{"formula": "scandium carbide Sc2C", "sg": "No. 164", "xc": "DFT (PBEsol)", "unit-cell volume [Å³]": 52.65, "number of atoms in the cell": 3}
{"formula": "rutile-type ZrO2", "sg": "No. 136", "xc": "SevenNet-l3i5 (machine-learned potential)", "unit-cell volume [Å³]": 79.99, "number of formula units Z": 2, "volume per atom [Å³]": 13.33}
{"formula": "LaPtBr", "sg": "P21/c", "xc": "DFT (PBE)", "unit-cell volume [Å³]": 333.7, "number of atoms in the cell": 12}
{"formula": "calcium palladium gold silicide Ca2Pd3AuSi4", "sg": "No. 21", "xc": "DFT (PBE)", "unit-cell volume [Å³]": 362.1, "number of formula units Z": 2}
{"formula": "Ga2AlAsSe3", "sg": "No. 8", "xc": "PET-OMAD-S (machine-learned potential)", "unit-cell volume (Z = 2) [Å³]": 336.9}
{"formula": "CrSiF6", "sg": "No. 2", "xc": "r²SCAN+U", "unit-cell volume (8 atoms) [Å³]": 93.92}
{"formula": "intermetallic AgCu2Sn2", "sg": "No. 187", "xc": "DFT-LDA", "unit-cell volume (5 atoms) [Å³]": 92.88, "volume per atom [Å³]": 18.58}
{"formula": "Y2TeSe2", "sg": "Pnma", "xc": "r²SCAN+rVV10", "unit-cell volume [Å³]": 527.8, "number of formula units Z": 4}
{"formula": "intermetallic MgRuGa2", "sg": "No. 14", "xc": "PET-OMat-S (machine-learned potential)", "unit-cell volume (Z = 4) [Å³]": 269.8}
{"formula": "ordered YGa0.2Al0.8", "sg": "No. 123", "xc": "r2SCAN meta-GGA", "unit-cell volume [Å³]": 232.4, "number of atoms in the cell": 10}
{"formula": "strontium calcium bismuth oxide SrCa4Bi2O2", "sg": "No. 25", "xc": "DFT (PBEsol)", "unit-cell volume [Å³]": 220.4, "number of atoms in the cell": 9, "volume per atom [Å³]": 24.49}
{"formula": "RaP2O6", "sg": "No. 162", "xc": "DFT (PBEsol)", "unit-cell volume [Å³]": 109.2, "number of formula units Z": 1, "volume per atom [Å³]": 12.13}
{"formula": "WN2", "sg": "P63/mmc", "xc": "r2SCAN meta-GGA", "unit-cell volume [Å³]": 57.06, "number of formula units Z": 2}
{"formula": "BaSr3N4Cl2", "sg": "No. 1", "xc": "r²SCAN+D3(BJ)-ATM", "unit-cell volume [Å³]": 205.5, "number of formula units Z": 1}
{"formula": "YPt2B", "sg": "P6222", "xc": "r2SCAN meta-GGA", "unit-cell volume [Å³]": 195.4, "number of formula units Z": 3}
{"formula": "strontium tin lead oxide Sr2SnPbO6", "sg": "No. 25", "xc": "SevenNet-0 (machine-learned potential)", "unit-cell volume (10 atoms) [Å³]": 149.8}